Calculated properties

Crystal  Space group  Case  Functional  Result
RuAl5  Pmmm  -  HSE  lowest optical phonon at the zone centre (negative if imaginary) 132.3 cm⁻¹
MgLa2GaN  P4/mmm  -  GGA-PBEsol  lowest optical phonon at the zone centre (negative if imaginary) 47.59 cm⁻¹
Ta3MnRh4  I4/mmm, no. 139  -  GGA-PBEsol  lowest optical phonon at the zone centre (negative if imaginary) 77.47 cm⁻¹
HgZn2S2Se  R3m, no. 160  -  Stillinger-Weber (force field)  lowest optical phonon at the zone centre (negative if imaginary) 58.98 cm⁻¹
TiGaSi  Cmcm  at 12 GPa  HSE  lowest optical phonon at the zone centre (negative if imaginary) 129.3 cm⁻¹
In2Ga2As3Sb  P3m1  +1% biaxial strain in the (0001) plane  r²SCAN  lowest optical phonon at the zone centre (negative if imaginary) 31.30 cm⁻¹
gamma-MoC  -  biaxial ε_∥ = +3%, (10-10) plane  HSE  lowest optical phonon at the zone centre (negative if imaginary) 435.5 cm⁻¹
In4Sb3Bi  P-43m  +1.5% biaxial strain in the (001) plane  MACE-MPA-0 (machine-learned potential)  lowest optical phonon at the zone centre (negative if imaginary) 38.40 cm⁻¹
Cd5BeS4Se2  Pmm2, no. 25  -  SevenNet-0 (machine-learned potential)  lowest optical phonon at the zone centre (negative if imaginary) 31.83 cm⁻¹
MnAlSn  Pnma  -0.8% biaxial strain in the (001) plane  PET-OMat-S (machine-learned potential)  lowest optical phonon at the zone centre (negative if imaginary) 85.40 cm⁻¹
Rb3TeF  Pm-3m, no. 221  biaxial ε_∥ = +1%, (001) plane  r²SCAN  lowest optical phonon at the zone centre (negative if imaginary) 47.33 cm⁻¹
Na2LiAg3C6  R32, no. 155  -  GGA-PBEsol  lowest optical phonon at the zone centre (negative if imaginary) 33.38 cm⁻¹; mean electronic relative permittivity 3.846; long-wavelength refractive index (mean over directions) 1.961; birefringence (extraordinary less ordinary index) 0.519
PdCu2Sn4  R-3m, no. 166  -  r²SCAN  lowest optical phonon at the zone centre (negative if imaginary) 58.34 cm⁻¹
Mg2ZrCu  P4/mmm, no. 123  -  EAM (force field)  lowest optical phonon at the zone centre (negative if imaginary) 103.8 cm⁻¹
Zr2AlC MAX phase  P63/mmc  -  PET-OMat-S (machine-learned potential)  lowest optical phonon at the zone centre (negative if imaginary) 62.87 cm⁻¹
Rh5Sn  R32, no. 155  -  MACE-MPA-0 (machine-learned potential)  lowest optical phonon at the zone centre (negative if imaginary) 88.66 cm⁻¹